Computed values

| Crystal | Symmetry | Method | Result |
|---|---|---|---|
| O12TeY6 | R-3, No. 148 | r2SCAN | cell volume V (hexagonal axes) 774.1 Å³; number of atoms in the cell 57; volume per atom 13.58 Å³ |
| BiO32Sr12Ta7 | P1, No. 1 | HSE06 | cell volume V (52 atoms) 810.2 Å³ |
| half-Heusler BiRhZr | - | r2SCAN | cell volume V 263.0 Å³; number of atoms in the cell 12 |
| Cd2S5SeTe2Zn6 | Cmm2, No. 35 | PBE | cell volume V 775.3 Å³; number of formula units Z 2 |